DFT results

KLaSi(CN2)4 (P21212), electrons
functional: r2SCAN + spin-orbit coupling
S at carrier concentration 1e+18 cm⁻³ and T = 300 K: -714 uV/K
S at carrier concentration 1e+19 cm⁻³ and T = 300 K: -515 uV/K
S at carrier concentration 1e+20 cm⁻³ and T = 300 K: -317 uV/K
S at carrier concentration 1e+21 cm⁻³ and T = 300 K: -121 uV/K

Nb2PdSe2S4 (C2/m), electron transport
functional: r2SCAN + spin-orbit coupling
remark: The undoped crystal's own electrons and holes change the coefficient by 10 μV/K or more up to 10²¹ per cm³ at 300 K, up to 10²¹ at 600 K and up to 10²¹ at 900 K, and the second set's often at heavier doping and lower temperature too. Those values hang on the overlap, and on giving electrons and holes the same relaxation time. r2SCAN can close a real gap
S at carrier concentration 1e+19 cm⁻³ and T = 300 K: -6 uV/K
S at carrier concentration 1e+20 cm⁻³ and T = 300 K: -5 uV/K
S at carrier concentration 1e+21 cm⁻³ and T = 300 K: -1 uV/K

Y2Se2S (Cmcm), p-type conduction
functional: r2SCAN + spin-orbit coupling
remark: The undoped crystal's own electrons and holes change the coefficient by 10 μV/K or more up to 10¹⁸ per cm³ at 900 K, and the second set's often at heavier doping and lower temperature too. Those values hang on the gap, and on giving electrons and holes the same relaxation time. r2SCAN usually makes a gap too narrow. HSE06 gives these bands a gap of 1.27 eV
S at carrier concentration 1e+18 cm⁻³ and T = 300 K: 433 uV/K
S at carrier concentration 1e+19 cm⁻³ and T = 300 K: 241 uV/K
S at carrier concentration 1e+20 cm⁻³ and T = 300 K: 90 uV/K

TlHP2O7 (P21/c), electron transport
functional: HSE06 + spin-orbit coupling
S at carrier concentration 1e+18 cm⁻³ and T = 300 K: -415 uV/K
S at carrier concentration 1e+19 cm⁻³ and T = 300 K: -224 uV/K
S at carrier concentration 1e+20 cm⁻³ and T = 300 K: -75 uV/K

Al2Si2O7 (C2/c), electron transport
functional: HSE06 + spin-orbit coupling
S at carrier concentration 1e+18 cm⁻³ and T = 300 K: -386 uV/K
S at carrier concentration 1e+19 cm⁻³ and T = 300 K: -197 uV/K
S at carrier concentration 1e+20 cm⁻³ and T = 300 K: -60 uV/K

Al(SO4)F (C2/c), p-type conduction
functional: r2SCAN + spin-orbit coupling
S at carrier concentration 1e+18 cm⁻³ and T = 300 K: 680 uV/K
S at carrier concentration 1e+19 cm⁻³ and T = 300 K: 482 uV/K
S at carrier concentration 1e+20 cm⁻³ and T = 300 K: 291 uV/K
S at carrier concentration 1e+21 cm⁻³ and T = 300 K: 138 uV/K

Na5ReO6 (C2/m), electron transport
functional: r2SCAN + spin-orbit coupling
S at carrier concentration 1e+18 cm⁻³ and T = 300 K: -671 uV/K
S at carrier concentration 1e+19 cm⁻³ and T = 300 K: -473 uV/K
S at carrier concentration 1e+20 cm⁻³ and T = 300 K: -280 uV/K
S at carrier concentration 1e+21 cm⁻³ and T = 300 K: -113 uV/K

SrAl2O(BO3)2 (R-3c), p-type conduction
functional: r2SCAN + spin-orbit coupling
remark: The holes are so heavy that they may hop rather than move in bands, which the calculation assumes
S at carrier concentration 1e+18 cm⁻³ and T = 300 K: 801 uV/K
S at carrier concentration 1e+19 cm⁻³ and T = 300 K: 602 uV/K
S at carrier concentration 1e+20 cm⁻³ and T = 300 K: 404 uV/K
S at carrier concentration 1e+21 cm⁻³ and T = 300 K: 209 uV/K

Sc2O2Se (P63/mmc), p-type conduction
functional: HSE06 + spin-orbit coupling
S at carrier concentration 1e+18 cm⁻³ and T = 300 K: 457 uV/K
S at carrier concentration 1e+19 cm⁻³ and T = 300 K: 264 uV/K
S at carrier concentration 1e+20 cm⁻³ and T = 300 K: 106 uV/K
S at carrier concentration 1e+21 cm⁻³ and T = 300 K: 38 uV/K

CaGaN (P4/nmm), electron transport
functional: r2SCAN + spin-orbit coupling
remark: The undoped crystal's own electrons and holes change the coefficient by 10 μV/K or more up to 10²¹ per cm³ at 300 K, up to 10²¹ at 600 K and up to 10²¹ at 900 K, and the second set's often at heavier doping and lower temperature too. Those values hang on the overlap, and on giving electrons and holes the same relaxation time. r2SCAN can close a real gap. HSE06 gives these bands no gap
S at carrier concentration 1e+18 cm⁻³ and T = 300 K: -6 uV/K
S at carrier concentration 1e+19 cm⁻³ and T = 300 K: -5 uV/K
S at carrier concentration 1e+20 cm⁻³ and T = 300 K: -5 uV/K
S at carrier concentration 1e+21 cm⁻³ and T = 300 K: -5 uV/K

orthorhombic dicalcium silicide, p-type conduction
functional: HSE06 + spin-orbit coupling
S at carrier concentration 1e+18 cm⁻³ and T = 300 K: 446 uV/K
S at carrier concentration 1e+19 cm⁻³ and T = 300 K: 253 uV/K
S at carrier concentration 1e+20 cm⁻³ and T = 300 K: 92 uV/K

MgAl2S4 (magnesium thioaluminate) (R-3m), p-type conduction
functional: r2SCAN + spin-orbit coupling
S at carrier concentration 1e+18 cm⁻³ and T = 300 K: 635 uV/K
S at carrier concentration 1e+19 cm⁻³ and T = 300 K: 438 uV/K
S at carrier concentration 1e+20 cm⁻³ and T = 300 K: 253 uV/K
S at carrier concentration 1e+21 cm⁻³ and T = 300 K: 83 uV/K

Ba3AsN (P63/mmc), electron transport
functional: r2SCAN + spin-orbit coupling
remark: The undoped crystal's own electrons and holes change the coefficient by 10 μV/K or more up to 10¹⁸ per cm³ at 900 K, and the second set's often at heavier doping and lower temperature too. Those values hang on the gap, and on giving electrons and holes the same relaxation time. r2SCAN usually makes a gap too narrow. HSE06 gives these bands a gap of 1.40 eV
S at carrier concentration 1e+18 cm⁻³ and T = 300 K: -448 uV/K
S at carrier concentration 1e+19 cm⁻³ and T = 300 K: -257 uV/K
S at carrier concentration 1e+20 cm⁻³ and T = 300 K: -103 uV/K
S at carrier concentration 1e+21 cm⁻³ and T = 300 K: -37 uV/K

Ca3B2S6 (C2/c), p-type conduction
functional: HSE06 + spin-orbit coupling
S at carrier concentration 1e+18 cm⁻³ and T = 300 K: 647 uV/K
S at carrier concentration 1e+19 cm⁻³ and T = 300 K: 448 uV/K
S at carrier concentration 1e+20 cm⁻³ and T = 300 K: 250 uV/K

AgHg2InTe4 (I-42m), p-type conduction
functional: HSE06 + spin-orbit coupling
S at carrier concentration 1e+18 cm⁻³ and T = 300 K: 426 uV/K
S at carrier concentration 1e+19 cm⁻³ and T = 300 K: 237 uV/K
S at carrier concentration 1e+20 cm⁻³ and T = 300 K: 90 uV/K
S at carrier concentration 1e+21 cm⁻³ and T = 300 K: 27 uV/K

MgC2S2O6F6 (magnesium trifluoromethanesulfonate) (R-3), p-type conduction
functional: HSE06 + spin-orbit coupling
remark: The holes are so heavy that they may hop rather than move in bands, which the calculation assumes
S at carrier concentration 1e+18 cm⁻³ and T = 300 K: 862 uV/K
S at carrier concentration 1e+19 cm⁻³ and T = 300 K: 664 uV/K
S at carrier concentration 1e+20 cm⁻³ and T = 300 K: 465 uV/K
S at carrier concentration 1e+21 cm⁻³ and T = 300 K: 267 uV/K